We ran DFT-PBEsol on a neutral B interstitial in CaPt3B in P-31m (30-atom cell) and found that its DOS near EF (about ±0.4 eV) is 0.325 states/eV per atom.

We ran vdW-DF2 on Ca substituting for Mg in MgRh2Pt in P4/mmm (1 in 8) and found that its DOS near EF (about ±0.4 eV) is 0.841 states/eV per atom.

We ran DFT-HSE06 on Cl₅Cs₂Zn in P4/mmm and found that its DOS near EF (about ±0.4 eV) is 1.003 states/eV per atom, its single-crystal elastic constant C11 is -18.83 GPa, its single-crystal elastic constant C12 is 40.69 GPa, its single-crystal elastic constant C13 is 8.70 GPa, its single-crystal elastic constant C33 is 29.00 GPa and its single-crystal elastic constant C44 is 7.87 GPa.

We ran rSCAN on AsIn in P6₃/mmc and found that its DOS near EF (about ±0.4 eV) is 0.387 states/eV per atom.